{"formula": "interface of In₀.₄₃₇₅Al₀.₅₆₂₅As with In₀.₁₈₇₅Al₀.₈₁₂₅As, (001) orientation, at the in-plane lattice constant of GaAs", "xc": "HSE06 + SOC", "conduction band offset (In₀.₁₈₇₅Al₀.₈₁₂₅As relative to In₀.₄₃₇₅Al₀.₅₆₂₅As) [eV]": -0.036, "valence band offset (In₀.₄₃₇₅Al₀.₅₆₂₅As relative to In₀.₁₈₇₅Al₀.₈₁₂₅As) [eV]": 0.215, "computed energy gap of In₀.₄₃₇₅Al₀.₅₆₂₅As [eV]": 1.669, "computed energy gap of In₀.₁₈₇₅Al₀.₈₁₂₅As [eV]": 1.848}
{"formula": "LiTlZnTe₂", "sg": "#12", "xc": "r2SCAN+rVV10", "electron effective mass for density of states calculations [m_0]": 1.3, "conduction band effective density of states Nc at 300 K [cm^-3]": 3.7e+19, "gap to the next-higher conduction band [eV]": 0.44, "effective mass of holes [m_0]": 0.85, "mdh* [m_0]": 2.9, "effective density of states in the valence band at 300 K [cm^-3]": 1.2e+20}
{"formula": "Ta₃Nb₂W", "sg": "#11", "xc": "r²SCAN", "plasma energy ħω_p [eV]": 6.87, "rms band velocity at the Fermi level [×10⁵ m/s]": 5.37, "product of resistivity and mean free path [×10⁻¹⁶ Ω m²]": 5.91, "minimum plasma frequency [eV]": 5.41, "highest plasma frequency ωp in any direction [eV]": 7.71, "ρ0λ along the best axis [×10⁻¹⁶ Ω m²]": 4.52}
{"formula": "MgCd2S3", "sg": "Imm2", "case": "N on S's site, site 2b at 0 0.5 0.27, in the growth that favours it most", "xc": "r2SCAN with HSE06 band edges", "remark": "further charges may be stable", "formation energy in the +3 charge state with the Fermi level at the valence band maximum [eV]": 2.30, "formation energy in the +2 charge state with the Fermi level at the valence band maximum [eV]": 2.38, "formation energy in the +1 charge state with the Fermi level at the valence band maximum [eV]": 2.87, "formation energy in the 0 charge state with the Fermi level at the valence band maximum [eV]": 3.29, "formation energy in the -1 charge state with the Fermi level at the valence band maximum [eV]": 4.17}
{"formula": "CoNi₂Pd", "sg": "#123", "xc": "r²SCAN", "Co 3d contribution to N(EF) in states per eV per Co atom": 0.83, "Ni 3d contribution to N(EF) in states per eV per Ni atom": 0.91, "Pd 4d contribution to N(EF) in states per eV per Pd atom": 0.51}
{"formula": "ZrHg₃", "sg": "#221", "xc": "PBEsol + SOC", "transition temperature Tc calculated with μ* set to 0.10 [K]": 1.3, "transition temperature Tc calculated with μ* set to 0.16 [K]": 0.46}
{"formula": "ThU₃C₄", "sg": "#65", "case": "(201) slab", "xc": "r²SCAN", "vacuum work function [eV]": 2.48}
{"formula": "NaLa₂RhO₆", "sg": "#14", "xc": "r²SCAN", "Rh local moment [μB]": 0.93}
{"formula": "zirconium-niobium-silicon-phosphorus glass (62 at.% Zr, 22 at.% Nb, 6 at.% Si and 10 at.% P)", "xc": "r²SCAN", "remark": "a learned potential made the glass", "Kubo-Greenwood resistivity at 300 K [micro-ohm cm]": 168}
{"formula": "Ni₁₆GeP₅", "sg": "#2", "case": "(101̄) slab, treated as non-magnetic", "xc": "r²SCAN", "γ_surf [J m⁻²]": 1.90}
{"formula": "KCaCrF₆", "sg": "#163", "xc": "r2SCAN+U", "zz component of the K electric-field-gradient tensor in its principal axis system [×10²¹ V/m²]": -0.53, "K quadrupolar asymmetry parameter ηQ": 0.00, "size of the K NMR quadrupolar coupling CQ [MHz]": 0.767, "highest pure quadrupole resonance frequency of potassium [MHz]": 0.383, "zz component of the Ca electric-field-gradient tensor in its principal axis system [×10²¹ V/m²]": 3.24, "Ca quadrupolar asymmetry parameter ηQ": 0.00}
{"formula": "Ba3Lu4O9", "sg": "R3", "case": "Lu on Ba's site, site 3a at 0 0 0.16", "xc": "HSE", "remark": "further charges may be stable", "(+1/−1) charge transition level above the VBM [eV]": 4.92, "(+1/−1) charge transition level below the CBM [eV]": 0.17}
{"formula": "SiSbSe3", "sg": "R-3", "xc": "rVV10", "a-axis lattice constant [angstrom]": 6.831, "lattice constant c [angstrom]": 20.19, "mass density [g/cm3]": 4.723, "mean distance to the closest neighbouring atom [angstrom]": 2.452}
{"formula": "boron carbide (B₄C)", "sg": "#8", "xc": "r²SCAN", "elastic stiffness C11 [GPa]": 522, "elastic stiffness C12 [GPa]": 97.3, "elastic stiffness C13 [GPa]": 92.5, "elastic stiffness C22 [GPa]": 569, "elastic stiffness C23 [GPa]": 88.6, "elastic stiffness C33 [GPa]": 577}
{"formula": "Ta₅Nb₄Ru", "sg": "#123", "xc": "r²SCAN", "bulk modulus K [GPa]": 204}
{"formula": "Y₃LiAl₂", "sg": "#123", "xc": "HSE", "lowest ω_opt(Γ) (< 0 if imaginary) [cm⁻¹]": 85.06}